First-principles data

DFT-LDA run on CoCu5Pd3 (space group Imm2), P = 20 GPa finished: mean density of states in a window of roughly ±0.2 eV centred on E_F = 0.885 states/eV per atom, spin polarisation in the vicinity of the Fermi level = -65.39 %, largest local magnetic moment (spin contribution) = 1.560 μ_B
r2SCAN meta-GGA run on LuPO4 (space group I41/a), (001) slab, 11.0 Å thick film finished: E_vac − E_CBM = 1.88 eV
HSEsol run on Mg2HgZnTe4 (space group P3m1), (11-20) slab, 6.7 Å thick film finished: valence band maximum below the vacuum level = 6.00 eV
r²SCAN+U run on RbGaUCl6 (space group P-31c) finished: abs(C_Q) for Ga = 2.83 MHz, highest ν_NQR(Ga) = 1.42 MHz, principal EFG component V_zz at the Cl site = 3.43 ×10²¹ V/m², η_Q(Cl) = 0.98, abs(C_Q) for Cl = 6.78 MHz, highest ν_NQR(Cl) = 3.90 MHz